DFT results

Q: What does GGA-PBEsol give for cubic PuGe3 (Pm-3m, No. 221) (remark: not the ground state)?
A: The unit-cell volume (4 atoms) is 73.10 Å³ and the volume per atom is 18.27 Å³.

Q: What does SCAN give for cubic CsRbCaZnBr6 (F-43m, No. 216)?
A: The unit cell volume (Z = 4) is 1304 Å³.

Task: estimate the PET-MAD-S 1.6 (machine-learned potential) result for orthorhombic HfPtSi2 (Pmc21, No. 26).
Answer: cell volume 130.4 Å³ and number of formula units Z 2

Task: estimate the rMS-RPBEl result for cubic PtGe2 (platinum digermanide) (Fm-3m, No. 225).
Answer: unit cell volume 217.0 Å³ and number of formula units Z 4

Q: What does GGA-PBEsol give for orthorhombic Mg5BeNiS8 (Immm, No. 71)?
A: The volume of the unit cell is 514.1 Å³ and the number of atoms in the cell is 30.

Task: estimate the MACE-MPA-0 (machine-learned potential) result for orthorhombic BaAu2ZrSe4 (Imm2, No. 44).
Answer: conventional cell volume (Z = 2) 506.9 Å³

Task: estimate the PET-OMat-S (machine-learned potential) result for orthorhombic YScSb4 (Amm2, No. 38).
Answer: cell volume (12 atoms) 312.5 Å³

Q: What does GGA-PBEsol give for tetragonal Ti3NbAl2 (P4/mmm, No. 123)?
A: The cell volume is 97.52 Å³ and the number of atoms in the cell is 6.

Task: estimate the GGA-PBEsol result for tetragonal LaBiV2O8 (I-4m2, No. 119).
Answer: conventional cell volume 350.6 Å³ and number of atoms in the cell 24

Q: What does r²SCAN give for orthorhombic PtSn11O24 (Pmmm, No. 47)?
A: The conventional cell volume is 431.6 Å³ and the number of formula units Z is 1.

Q: What does GGA-PBEsol give for Pb2ZnSSe2 (P-3m1)?
A: The unit cell volume (6 atoms) is 143.3 Å³.

Task: estimate the PET-OMat-S (machine-learned potential) result for rhombohedral Bi2Te3 (R-3m).
Answer: conventional cell volume (hexagonal axes) 537.3 Å³ and number of formula units Z 3